Calculated properties

## AsBa$_2$ (#139), +3% (100) biaxial strain, out-of-plane dimension fixed
HSE06 hybrid DFT results
lowest ω$_{opt}$(Γ) (< 0 if imaginary): -46.94 cm⁻¹

## AuIrZr$_4$ (#216)
r2SCAN meta-GGA results
mean Zr Bader volume: 17.3 Å3
mean Ir Bader volume: 28.7 Å3
mean Au Bader volume: 27.7 Å3

## BiIn (#71)
r²SCAN+rVV10 results
modulus of elasticity in shear: 22.7 GPa
Young's modulus E: 59.2 GPa
Poisson's ratio: 0.31
crystal density: 9.17 g/cm³
inverse volume compressibility: 51.2 GPa
elastic anisotropy (universal index): 1.6

## ZrTa2C (Cmmm)
optPBE-vdW results
volume per atom: 16 Å³/atom